Computed values

Compound; Symmetry; System; Theory; Remark; Result
Cu0.25Ag0.75InTe2; I-42d, no. 122; disordered solid solution; r2SCAN+rVV10; -; "alloy mixing energy E_mix 3.0 meV/atom; regular solution parameter Ω 0.063 eV per shared site; ρ 5.97 g/cm³; volume expansion relative to Vegard's rule -0.1 %"
C9H7BN10; P-1; -; r2SCAN+rVV10; -; "convex hull distance ΔE_hull 383 meV/atom; E_coh 5.06 eV atom⁻¹; ρ 1.56 g/cm³"
CH3NH3SnCl3; Pm, no. 6; -; r2SCAN+rVV10; -; "electron occupation of the 5p subshell per tin atom 1.2; normalized first moment of the occupied Sn 5p projected density of states about the VBM -3.69 eV; electron occupation of the 2p subshell per carbon atom 3.1; normalized first moment of the occupied C 2p projected density of states about the VBM -6.30 eV; electron occupation of the 3p subshell per chlorine atom 5.5; normalized first moment of the occupied Cl 3p projected density of states about the VBM -3.10 eV"
amorphous Ta52Ti21Ge20Nb7 oxide; -; -; r2SCAN+rVV10; a learned potential made the glass; "glass-limit thermal conductivity at 300 K from Cahill's formula 0.80 W m⁻¹ K⁻¹; Cahill-Pohl minimum thermal conductivity at high temperature 0.87 W m⁻¹ K⁻¹; speed of sound (longitudinal) 4.25 km/s; vT 2.37 km/s"